With Boltzmann equation in the hybrid HSE06, we obtain for NiGeO3 (#62) (temperature: 300) a HSE06 average phonon linewidth-to-frequency ratio at room temperature of 1.2 % and a HSE06 BTE fraction of phonon thermal conductivity arising from intermode tunneling at room temperature of 1.72 %.